r2SCAN+rVV10 predicts that LiBeGe (space group P4/nmm) has a conventional cell volume of 84.00 Å³ and a number of atoms in the cell of 6.

PBE+U gives LaV2F11 (space group I4/mcm) a unit cell volume of 829.4 Å³ and a number of formula units Z of 4.

r2SCAN+U gives LaCoO3 (space group Pbam) a cell volume V of 118.2 Å³ and a number of formula units Z of 2.

r2SCAN predicts that Sc5Rh4Al (space group P4/mmm) has a volume of the conventional unit cell (10 atoms) of 171.0 Å³.